First-principles data

Zr₆CN₅ (C2/m, monoclinic) / phonons alone in r2SCAN, at 300 K / mean free path of electrons at 300 K in r2SCAN 6.5 nm
HfTi₄N₄ (C2/m, monoclinic) / phonons alone in r2SCAN, at 300 K / mean free path of electrons at 300 K in r2SCAN 2.6 nm